- 3C-SiC [F-43m]: GFN1-xTB (tight binding) electron effective mass 0.43 m_e [experiment: electron mass = 0.31 m_e (zincblende)]
- tetragonal Bi$_4$Ag$_3$SrBa$_2$ [P$\bar{4}$m2]: r2SCAN+rVV10 single-crystal elastic constant C11 66.9 GPa, single-crystal elastic constant C12 35.3 GPa, single-crystal elastic constant C13 31.1 GPa, single-crystal elastic constant C33 69.5 GPa, single-crystal elastic constant C44 16.7 GPa, single-crystal elastic constant C66 18.0 GPa
- Y2PtAg [Fm-3m]: DFT (LDA) near-Fermi-level density of states (DOS, window half-width ≈ 0.2 eV) 0.677 states/eV per atom, average v$_F$ 5.151 10⁵ m/s
- cubic barium selenide [Pm$\bar{3}$m], (1 1 1) face, terminated by half a plane of Ba, with Se beneath, from the bulk band edges: r2SCAN+rVV10 surface electron affinity 2.14 eV [experiment: BaSe (cubic, Fm-3m): surface electron affinity = 0.95 eV (298 K)]